Sc2InGa (P4/mmm) was studied in r2SCAN, where its L* (CIELAB colour) equals 76, its color coordinate a* equals -1, its b* (CIELAB color) equals -1 and its chroma C* equals 1.

Ba2AlGe3 (Pmm2) was studied in r2SCAN, where its L* (CIELAB colour) equals 70, its color coordinate a* equals -5, its b* (CIELAB color) equals 0.00 and its chroma C* equals 5.

Within r2SCAN, SrIr2Ga2 (P4/nmm) is found to have a L* (CIELAB colour) of 81, a color coordinate a* of -1, a b* (CIELAB color) of 2 and a chroma C* of 3.

MgZrP2 (R-3m) was studied in r2SCAN, where its L* (CIELAB colour) equals 70, its color coordinate a* equals 8, its b* (CIELAB color) equals 17 and its chroma C* equals 19.

Sr2Pt7GaP3 (I-4m2) was studied in r2SCAN, where its L* (CIELAB colour) equals 77, its color coordinate a* equals 2, its b* (CIELAB color) equals 5 and its chroma C* equals 6.

Within r2SCAN, Ru2NbSi (P4/mmm) is found to have a L* (CIELAB colour) of 77, a color coordinate a* of 1, a b* (CIELAB color) of 2 and a chroma C* of 2.

Within r2SCAN, RhIr2Sn4 (R-3m) is found to have a L* (CIELAB colour) of 74, a color coordinate a* of 3, a b* (CIELAB color) of 3 and a chroma C* of 4.

La2Pt4AgGe3 (P-4m2) was studied in r2SCAN, where its L* (CIELAB colour) equals 73, its color coordinate a* equals 3, its b* (CIELAB color) equals 1 and its chroma C* equals 3.

Within r2SCAN, Fe15Ni (Pm-3m) is found to have a L* (CIELAB colour) of 78, a color coordinate a* of -1, a b* (CIELAB color) of 4 and a chroma C* of 4.

Within r2SCAN, YAuZn (P-62m) is found to have a L* (CIELAB colour) of 80, a color coordinate a* of -6, a b* (CIELAB color) of -1 and a chroma C* of 6.

Sc2Fe2In (C2/m) was studied in r2SCAN, where its L* (CIELAB colour) equals 76, its color coordinate a* equals 1, its b* (CIELAB color) equals 3 and its chroma C* equals 3.

BaPtAs2 (P2/m) was studied in r2SCAN+rVV10, where its L* (CIELAB colour) equals 70, its color coordinate a* equals 4, its b* (CIELAB color) equals 3 and its chroma C* equals 5.

Pr2Mn3Cu9As7 (P-6) was studied in r2SCAN, where its L* (CIELAB colour) equals 77, its color coordinate a* equals 0.00, its b* (CIELAB color) equals 2 and its chroma C* equals 2.

Within r2SCAN, Y2HfRh3 (P-3m1) is found to have a L* (CIELAB colour) of 71, a color coordinate a* of 4, a b* (CIELAB color) of 10 and a chroma C* of 11.

ordered HgTe0.5S0.5 (R3m) was studied in r2SCAN+rVV10, where its L* (CIELAB colour) equals 66, its color coordinate a* equals -1, its b* (CIELAB color) equals 6 and its chroma C* equals 7.

TiVPd (P4/nmm) was studied in r2SCAN, where its L* (CIELAB colour) equals 80, its color coordinate a* equals -1, its b* (CIELAB color) equals 3 and its chroma C* equals 3.

Within r2SCAN+rVV10, ordered La3AsTe0.5Se1.5 (C2/m) is found to have a L* (CIELAB colour) of 50, a color coordinate a* of -10, a b* (CIELAB color) of -10 and a chroma C* of 14.

Sc2Co2Sn (Cmmm) was studied in r2SCAN, where its L* (CIELAB colour) equals 77, its color coordinate a* equals 0.00, its b* (CIELAB color) equals 2 and its chroma C* equals 2.

Mn3Ge (Pm-3n) was studied in r2SCAN, where its L* (CIELAB colour) equals 74, its color coordinate a* equals -1, its b* (CIELAB color) equals -1 and its chroma C* equals 1.

ZrNb2Ru (Immm) was studied in r2SCAN, where its L* (CIELAB colour) equals 83, its color coordinate a* equals 0.00, its b* (CIELAB color) equals 2 and its chroma C* equals 2.

Mn4GeC2As (P-6m2) was studied in r2SCAN, where its L* (CIELAB colour) equals 77, its color coordinate a* equals 1, its b* (CIELAB color) equals 0.00 and its chroma C* equals 1.

SrCu3Si (Imma) was studied in r2SCAN, where its L* (CIELAB colour) equals 80, its color coordinate a* equals 1, its b* (CIELAB color) equals 5 and its chroma C* equals 5.

Within r2SCAN, Ca5MgCu4 (C2/m) is found to have a L* (CIELAB colour) of 87, a color coordinate a* of -1, a b* (CIELAB color) of 10 and a chroma C* of 10.

Within r2SCAN, BaMgZnIn2 (I-4m2) is found to have a L* (CIELAB colour) of 80, a color coordinate a* of -2, a b* (CIELAB color) of 4 and a chroma C* of 5.